## ScInB (P-3m1, No. 164)
r2SCAN results
net magnetic moment: 0.37 μB per formula unit